Simulation summary

MnAsTe3 in C2/m by rev-vdW-DF2 -> net magnetic moment 0.00 μB/formula unit
PbInTeI in Pmm2 by r²SCAN+rVV10 -> magnetic moment 0.00 μB/formula unit
Sr2NpZrS6 in P21/c by r²SCAN+rVV10 -> net moment 0.00 μB/formula unit
Nb2MnFe in P4/mmm by GGA-PBE (remark: another spin order may be lower) -> magnetic moment 0.85 μB/formula unit
Gd3Ir in Pnma by r²SCAN -> total magnetic moment 23.02 μB/formula unit
La2ThBe3Si3 in I41md by r²SCAN+rVV10 -> total spin moment 0.77 μB per formula unit
Sr2YRhO6 in P21/c by r²SCAN -> magnetic moment 2.0 μB per formula unit
Mn6NiBi2 in P-62m by HISS (remark: doubtful) -> magnetic moment per formula unit 0.42 μB
ZrV4Ni5Sn5 in R3m by GGA-PBE (remark: another spin order may be lower) -> net magnetic moment 3.95 μB per formula unit
Pt6AuMn in Fm-3m by GGA-PBEsol (remark: not the ground state) -> total spin moment 4.89 μB/formula unit
V2NiB2H in P4/mbm by r²SCAN -> magnetic moment 0.00 μB/formula unit
Fe4ZnGa in C2/m by r²SCAN+SOC -> net moment 9.64 μB/formula unit
CuAl5O9 in P321 by r²SCAN (remark: the magnetic order is undecided) -> total magnetic moment 2.00 μB per formula unit
AgBiSBr2 in Cmcm by r²SCAN -> magnetic moment per formula unit 0.00 μB
La2NiPtO6 in P21/c by r²SCAN+U -> net moment 0.00 μB per formula unit
LaFeSi2 in P21/m by r²SCAN -> magnetic moment 0.00 μB per formula unit
Co3NiCu8 in P-3m1 by WC (remark: other calculations of this phase find no net moment) -> net magnetic moment 4.71 μB/formula unit
Ga2RuO6 in Pnnm by r²SCAN -> magnetic moment per formula unit 0.00 μB
Sr2Fe4CP3 in Amm2 by r²SCAN -> magnetic moment per formula unit 0.00 μB
PdTe in R-3m by r²SCAN+rVV10 -> total magnetic moment 0.00 μB/formula unit
Cu13Ti5Se16 in Pmm2 by r²SCAN+rVV10 (remark: the magnetic order is undecided) -> total magnetic moment per formula unit 1.00 μB
CaMnPb2 in I-4m2 by GGA-PBE -> total magnetic moment 0.00 μB per formula unit
Y2Pd3H9 in P6/mmm by r²SCAN -> magnetic moment 0.00 μB/formula unit
Ni12Ir4Ge10BAs5 in P1 by r²SCAN-L -> magnetic moment per formula unit 0.00 μB
SrFeAlSe4 in P4/nbm by GGA-PBEsol (remark: another spin order may be lower) -> magnetic moment per formula unit 4.83 μB
ScZrFe in C2/m by r²SCAN -> total magnetic moment per formula unit 0.00 μB
KScCl2F2 in P4/mmm by r²SCAN -> magnetic moment 0.00 μB per formula unit
wurtzite CdS by r²SCAN -> net moment 0.00 μB per formula unit
MgSn2WO6 in R3m by HSE06 -> magnetic moment 0.00 μB/formula unit
AgTi8P4S8 in R-3m by r²SCAN -> total spin moment 0.00 μB/formula unit
WO2(TeO3) in C2 by r²SCAN+D4 -> net magnetic moment per formula unit 0.00 μB
Ca3Al2O6 in R3c by HSE06 -> net moment per formula unit 0.00 μB